Task: estimate the PET-OMat-S (machine-learned potential) result for Al₂AsSb [Cm, #8].
Answer: unit cell volume 169.3 Å³ and number of formula units Z 2